crystal, symmetry, functional, average distance between Al and its 12 nearest neighbours [Å]
AlGaZn2, #12, r2SCAN, 2.790